Calculated properties

Crystal & Space group & System & Functional & Remark & Result \\
\hline
TaCu$_2$ & #191 & - & BEEF-vdW & - & lowest optical phonon at the zone centre (negative if imaginary) 77.11 cm⁻¹ \\
Ba$_3$Ir$_4$Zn$_2$ & #12 & - & r²SCAN & - & elastic constant (C46) 6.7 GPa \\
Na4AuI5 & R-3m & - & SevenNet-0 (machine-learned potential) & without LO-TO splitting & highest zone-center phonon frequency 157 cm-1 \\
GaCrRuO$_6$ & #102 & - & r²SCAN+U & - & electrons per atom (filled shells, Ga 4s) 0.5; band centre from the valence band top (filled shells, Ga 4s) -6.56 eV; electrons per atom (filled shells, Ga 4p) 0.7; band centre from the valence band top (filled shells, Ga 4p) -4.84 eV; electrons per atom (filled shells, Cr 3d) 3.9; band centre from the valence band top (filled shells, Cr 3d) -3.12 eV \\
itsiite (Ba$_2$CaSi$_4$B$_2$O$_{14}$) & - & - & r²SCAN & - & highest phonon frequency 1176 cm-1; highest longitudinal phonon frequency at gamma 1176 cm-1; mean phonon frequency 514 cm-1; Debye temperature of the mean phonon frequency 986 K; widest phonon gap 41 cm-1; zero point energy 95.6 meV/atom \\
ordered Ba$_{0.5}$Sr$_{0.5}$Y$_2$CuO$_5$ & #26 & - & r²SCAN & - & volume 13.5 Å³/atom \\
Sr$_4$SbNTe & #63 & electrons in the conduction band & HSE06+SOC & - & highest power factor over relaxation time (300 K) 2.7 ×10¹⁰ W/(m K² s); highest power factor over relaxation time (600 K) 7.4 ×10¹⁰ W/(m K² s); highest power factor over relaxation time (900 K) 13 ×10¹⁰ W/(m K² s) \\
1T-PdSe$_2$ & #164 & two-dimensional crystal, 4L & r²SCAN+D3(BJ) & - & mean distance to the nearest neighbour 2.514 Å; height between the outermost atoms 17.43 Å; mean spacing of the layers 4.939 Å \\
Pn-3m SiC2N4(100) on I4/mmm Ca4Sb2O(001) & - & - & r²SCAN+rVV10 & - & work of separation 0.368 J/m²; shortest distance across 2.38 Å; interface dipole 0.643 eV \\
rock-salt ZrN & Fm-3m & Ce substituting for Zr, 1 in 16 & LDA & doubtful: it includes the strain energy of another functional's geometry & substitution energy 1.16 eV \\
Cr$_3$Ti(PO$_4$)$_6$ & #1 & - & r²SCAN+U & - & energy above hull 75 meV/atom; density 3.03 g/cm³ \\
Ca2MgAl2 & Immm & - & r²SCAN & - & formation energy -0.19 eV/atom \\
Mg$_3$Se$_2$S & #9 & Li atom occupying a Mg lattice site (LiMg), Wyck. 4a, frac. coords. 0.02 0.42 0.01 & r²SCAN+rVV10 with HSE06 band edges & further charges may be stable & emission width at 300 K (electron capture at charge 0) 0.47 eV \\
SrZrSb$_2$ & #166 & - & r²SCAN+rVV10 & - & formation energy -1.01 eV/atom \\
NbRhCu$_4$ & #216 & - & r²SCAN & - & shear modulus 85.5 GPa; Young's modulus 225 GPa; Poisson ratio 0.32; density 9.84 g/cm³; hydrostatic bulk modulus 206 GPa; universal anisotropy index 0.09 \\
Cs5IBr4 & Immm & - & r²SCAN+rVV10 & - & electrons per atom (filled shells, Cs 5p) 6.0; band centre from the valence band top (filled shells, Cs 5p) -6.72 eV; electrons per atom (filled shells, I 5p) 5.8; band centre from the valence band top (filled shells, I 5p) -0.31 eV; electrons per atom (filled shells, Br 4p) 5.8; band centre from the valence band top (filled shells, Br 4p) -0.71 eV \\
Fe6O5F7 & P1 & - & r²SCAN+U & - & mean Bader charge (Fe) 1.93 e; mean Bader charge (O) -1.21 e; mean Bader charge (F) -0.79 e \\
film of CdS(11-20) [P6$_3$mc] on Nb$_2$O$_5$(111) [C2/c] & - & - & r²SCAN+rVV10 & - & work of separation 0.57 J/m²; shortest distance across 2.23 Å; interface dipole -0.24 eV \\
MgIn$_2$GaSn$_2$ & #72 & - & r²SCAN & - & electrons per atom (filled shells, In 5s) 1.4; band centre from the Fermi level (filled shells, In 5s) -4.57 eV; electrons per atom (filled shells, In 5p) 1.7; band centre from the Fermi level (filled shells, In 5p) -3.55 eV; electrons per atom (filled shells, Ga 4s) 1.4; band centre from the Fermi level (filled shells, Ga 4s) -5.45 eV \\
orthorhombic Cu$_3$Ge (100) surface & - & 8.3 Å thick film & GGA-PBEsol & - & density of states within about 0.2 eV of the Fermi level 0.266 states/eV per atom \\
K$_3$Tl$_2$RhO$_6$ & #12 & - & r²SCAN & - & mean Bader charge (K) 0.82 e; mean Bader charge (Tl) 1.38 e; mean Bader charge (Rh) 1.41 e; mean Bader charge (O) -1.11 e \\
Bi$_2$NiAlO$_6$ & #146 & - & r²SCAN+U & - & mean phonon frequency 320 cm-1; Debye temperature of the mean phonon frequency 615 K; widest phonon gap 38 cm-1; zero point energy 59.6 meV/atom; isochoric specific heat at 298 K 0.333 J/(g K) \\
VS & #1 & - & r²SCAN+rVV10 & - & largest atomic moment 1.97 μB; magnetisation 0.00 T; lead of parallel spins over the best other order -272 meV per magnetic atom \\
AgGa6 & P4/mmm & - & r²SCAN & - & nearest neighbours (Ga–Ga) 2.74 Å; nearest neighbours (Ag–Ga) 2.81 Å \\